crystal	symmetry	theory	result
intermetallic Ag2ZnIn	P4mm, tetragonal	r²SCAN	plasma frequency ω_p 8.12 eV; root-mean-square Fermi velocity 13.4 ×10⁵ m/s; electrical resistivity times electron MFP 10.3 ×10⁻¹⁶ Ω m²; ω_p,min 7.65 eV; maximum Drude plasma frequency 8.34 eV; product of resistivity and electron mean free path along the most favourable axis 9.84 ×10⁻¹⁶ Ω m²
Cs2CdV2O6Cl2	Cm	r²SCAN	modulus of elasticity in shear 15.2 GPa; Young's modulus (Y) 37.5 GPa; negative ratio of transverse to axial strain 0.24; D_calc 3.90 g/cm^3; bulk modulus −V(∂P/∂V) 22.6 GPa; A_U 0.66